First-principles data

orthorhombic sodium monophosphide (P2$_{1}$2$_{1}$2$_{1}$) / DFT (r2SCAN) / highest polar longitudinal frequency: 397 cm-1
cubic K$_{3}$BiS$_{3}$ (P2$_{1}$3) / r²SCAN and r²SCAN+rVV10 / highest polar longitudinal frequency: 320 cm-1
triclinic strontium cobalt tungstate (P$\bar{1}$) / r²SCAN+U and HSE06 / highest polar longitudinal frequency: 766 cm-1
cubic Ba$_{2}$LuNbO$_{6}$ (Fm$\bar{3}$m) / DFT (r2SCAN) (remark: has imaginary modes) / highest polar longitudinal frequency: 698 cm-1